DFT results

- YRhGe2 (space group Immm): DFT (PBE) calculated bandgap energy 0.0 eV
- zinc-blende GaP (space group F-43m), -0.75% biaxial strain in the (001) plane: PBE+rVV10L calculated bandgap energy 1.5 eV [experimental value: unstrained GaP (F-43m): band gap 2.24 eV (300 K)]